Simulation summary

Within r²SCAN, Fe7Pd3 (C2/m, #12) is found to have a net magnetic moment of 21.79 μB per formula unit.
Within r²SCAN, La4AgIn (P21/m) is found to have a net magnetic moment of 0.2 μB per formula unit.
Within r²SCAN, LaRh2Si2 (I4/mmm, #139) is found to have a net magnetic moment of 0.00 μB per formula unit.
Mg8Rh4BeB23 (Pm) was studied in r²SCAN, where its net magnetic moment equals 0.00 μB per formula unit.
Within r2SCAN+rVV10, GdKSe4 (P4/nbm, #125) is found to have a net magnetic moment of 0.00 μB per formula unit.
Within r²SCAN, LaNaSn6 (Fm-3m, #225) is found to have a net magnetic moment of 0.00 μB per formula unit.
CdCu2S2Se2Sn (C2, #5) was studied in r²SCAN, where its net magnetic moment equals 0.00 μB per formula unit.
Heusler Co2MnSn was studied in GGA-PBE, where its net magnetic moment equals 5.0 μB per formula unit.
Within BEEF-vdW, chalcopyrite AgFeSe2 (I-42d, #122) is found to have a net magnetic moment of 0.00 μB per formula unit.
Within r²SCAN, ILa2Ni2 (R-3m, #166) is found to have a net magnetic moment of 0.00 μB per formula unit.
Within r2SCAN+U, ZnFeRuO4 (Imma) is found to have a net magnetic moment of 6.00 μB per formula unit.
half-Heusler CoSnTi was studied in GGA-PBE, where its net magnetic moment equals 0.8 μB per formula unit.
Within r²SCAN, CrLi4N3 (Ibca, #73) is found to have a net magnetic moment of 1.00 μB per formula unit.
Within r²SCAN, N2Zr3 (Fddd, #70) is found to have a net magnetic moment of 0.00 μB per formula unit.
Within revTPSS, Ir2La3NiP3 (I41md, #109) is found to have a net magnetic moment of 0.00 μB per formula unit.
Within PW91, CdNi2Ru (Fm-3m, #225) (remark: another spin order may be lower) is found to have a net magnetic moment of 2.17 μB per formula unit.
La2O7Pt2 (Fd-3m, #227) was studied in r²SCAN, where its net magnetic moment equals 0.00 μB per formula unit.
Within r²SCAN, LiNbO3-type lithium osmate (R3c, #161) is found to have a net magnetic moment of 0.00 μB per formula unit.
NiO32Sn3Zr12 (P1, #1) was studied in PBE0, where its net magnetic moment equals 0.00 μB per formula unit.
BiO6PuRb2 (Fm-3m, #225) was studied in r2SCAN+U, where its net magnetic moment equals 0.00 μB per formula unit.
Mo3Re4W (C2, #5) was studied in r²SCAN, where its net magnetic moment equals 0.00 μB per formula unit.
LaP2Rh2 (P4/nmm, #129) was studied in r²SCAN, where its net magnetic moment equals 0.00 μB per formula unit.